DFT results

Zr5In3C in No. 193 | r²SCAN, with independent particles | extinction coefficient k of the film at 365 nm: 2.16 | index of refraction of the film at 365 nm: 2.28